Formula & Symmetry & Theory & Volume of the unit cell [Å³] & Number of formula units Z \\
\hline
hexagonal ReS4W & #187 & LDA & 101.3 & 1 \\